crystal & space group & method & remark & result \\
\hline
trigonal F$_{20}$MgMo$_{3}$ & No. 147 & r²SCAN+U+rVV10 & - & M$_{tot}$ 0.00 μB per formula unit \\
cubic InLi$_{2}$Pt & No. 216 & r2SCAN & - & net moment 0.00 μB/formula unit \\
Zr2Si3 & Pmma & r2SCAN & - & magnetic moment per formula unit 0.00 μB \\
hexagonal LiNi$_{5}$ & No. 189 & MS0 & another spin order may be lower & net moment per formula unit 3.45 μB \\
YCo2B2N & I4/mmm & r2SCAN & - & total magnetic moment per formula unit 0.00 μB \\
tetragonal Ba$_{3}$O$_{7}$Sn$_{2}$ & No. 139 & HSE06 & - & net magnetic moment 0.00 μB per formula unit \\
hexagonal OSn & No. 186 & r2SCAN & - & total spin moment per formula unit 0.00 μB \\
monoclinic Ag$_{2}$F$_{8}$GaNi & No. 10 & r²SCAN+U & - & magnetic moment 3.0 μB/formula unit \\
cubic BHS & No. 198 & r2SCAN & - & magnetic moment per formula unit 0.00 μB \\
Sn2Se3 & Cmcm & PBE & - & total spin moment 0.00 μB per formula unit \\
LaMn2P2 & I4/mmm & r2SCAN & - & magnetic moment 0.00 μB/formula unit \\
hexagonal Ir$_{2}$RhSn$_{3}$Th$_{3}$ & No. 174 & r2SCAN & - & magnetic moment 0.00 μB per formula unit \\
LaScSn & P4/nmm & r2SCAN & - & total magnetic moment per formula unit 1.88 μB \\
tetragonal Co$_{3}$RuSi$_{4}$Y$_{2}$ & No. 115 & PBEsol & - & magnetic moment per formula unit 0.19 μB \\
tetragonal InKTe$_{2}$ & No. 140 & r²SCAN+rVV10 & - & M$_{tot}$ 0.00 μB per formula unit \\
orthorhombic InS & No. 56 & PBE & - & total spin moment 0.00 μB per formula unit \\
MoFe2Rh & I4/mmm & BEEF-vdW & doubtful; another spin order may be lower & magnetic moment 3.54 μB per formula unit \\
monoclinic GeLi$_{2}$PaSe$_{4}$ & No. 10 & r2SCAN & - & magnetic moment per formula unit 1.00 μB \\
Ba2In2O5 & Ima2 & r²SCANh & - & net moment 0.00 μB/formula unit \\
rhombohedral B$_{6}$ScTa$_{2}$ & No. 166 & PBE & - & magnetic moment 0.00 μB per formula unit \\
orthorhombic AlCuF$_{5}$ & No. 71 & optB88-vdW & other calculations of this phase find no net moment & magnetic moment 1.00 μB/formula unit \\
Ba2FeBiO6 & Fm-3m & PBEsol & not the ground state & net moment per formula unit 2.97 μB \\
hexagonal EuRh$_{6}$Si$_{4}$ & No. 187 & PBE+U & - & net moment 6.96 μB/formula unit \\
orthorhombic NiRe & No. 51 & r2SCAN & - & net magnetic moment 0.00 μB/formula unit \\
YZnAsO & R-3m & HSE06 & - & total magnetic moment 0.00 μB/formula unit \\
TbNiAs & P63/mmc & PBE & 4f moments left out & net moment 0.00 μB/formula unit \\
PuAl2 & P6/mmm & rMS-RPBEl & not the ground state & total magnetic moment per formula unit 5.60 μB \\
scotlandite (O$_{3}$PbS) & - & PBE & - & net magnetic moment 0.00 μB per formula unit \\
monoclinic CrLa$_{2}$MnO$_{6}$ & No. 12 & r²SCAN+U & - & total spin moment per formula unit 0.00 μB \\
SmCsSe2 & R-3m & PBEsol+U & other calculations of this phase find no net moment & total magnetic moment 5.11 μB/formula unit \\
hexagonal ClCs$_{3}$Se$_{2}$ & No. 189 & HSEsol & - & total magnetic moment per formula unit 0.00 μB \\
monoclinic MoPt$_{2}$Se$_{6}$ & No. 12 & MGGAC & another spin order may be lower & net moment per formula unit 2.09 μB \\